First-principles data

Formula & Symmetry & Theory & Result \\
\hline
In3AlP2 & Ibam & r2SCAN & cell volume V (24 atoms) 571.5 Å³ \\
HfFe$_3$Co$_8$Ga$_4$ & R$\bar{3}$m & r2SCAN & cell volume V (hexagonal axes) 573.1 Å³; number of formula units Z 3; volume per atom 11.94 Å³ \\